With r²SCAN+rVV10, we obtain for a nanosheet of CdI2-type GeI2 in P-3m1 (N = 3 layers) an E_vac − E_CBM of 3.7 eV.
Calculations on a thin film exposing the (110) face of Mg1 O1 (thickness ≈ 7 Å) with RPBE yield an E_vac − E_CBM of 2.6 eV.
Calculations on a (11-20)-oriented surface of Al2 In1 N4 Y1 in P3m1 (d_slab = 5.1 Å) with PBE0@PBE yield an E_vac − E_CBM of 2.8 eV.
Calculations on a (11-20)-oriented surface of Al1 In1 Sb2 in P3m1 (d_slab = 8.9 Å) with revPBE yield an E_vac − E_CBM of 3.5 eV.
With DFT-PBE, we obtain for the (11-20) surface of ferroelectric LiTaO3 in R3c (5.1 Å film) an E_vac − E_CBM of 2.4 eV.
With DFT-PBEsol, we obtain for the (010) surface of Al3PAsSb in Cm (6.1 Å film) an E_vac − E_CBM of 5.2 eV.
Calculations on the (001) surface of anatase-type ZrO2 in I41/amd (8.0 Å film) with DFT-PBEsol yield an E_vac − E_CBM of 2.7 eV. In the lab, ZrO2 (phase not stated) shows a surface electron affinity of 2.5 eV.
With DFT-PBE, we obtain for a (001)-oriented surface of monoclinic Ag2CO3 (d_slab = 15.0 Å) an E_vac − E_CBM of 5.3 eV.
Calculations on a nanosheet of Pt1 S1 Se1 (bilayer, parallel stacking, Se over Pt) with PBE+D3(BJ) (remark: doubtful) yield an E_vac − E_CBM of 5.3 eV.
With DFT-PBEsol, we obtain for a (11-20)-oriented surface of 2H-GaP (d_slab = 3.9 Å) an E_vac − E_CBM of 3.9 eV. Measurements on GaP (F-43m) find a surface electron affinity of 4 eV (300 K).
With MS2, we obtain for a sheet of Mo4Se7S (+2% biaxial strain in its plane) (remark: doubtful) an E_vac − E_CBM of 4.2 eV.
With DFT-HSE06, we obtain for a nanosheet of Pb1 Se1 an E_vac − E_CBM of 3.0 eV.
Calculations on a nanosheet of Hf3 S1 Se7 Zr1 in Cm (1 ML) with HSE06@PBE yield an E_vac − E_CBM of 4.7 eV.
With DFT (LDA), we obtain for a nanosheet of C1 Ge1 (bilayer, 0° twist, C at the hollow site) (remark: doubtful) an E_vac − E_CBM of 3.4 eV.
Calculations on a sheet of In2SeS (two layers, turned 180°, Se over a hollow) with r²SCAN+rVV10 (remark: doubtful) yield an E_vac − E_CBM of 4.7 eV.
With DFT-PBEsol, we obtain for a nanosheet of Sb2 Te3 (uniaxial Δa/a_0 = -1.6%, with a the shortest lattice vector) an E_vac − E_CBM of 4.2 eV.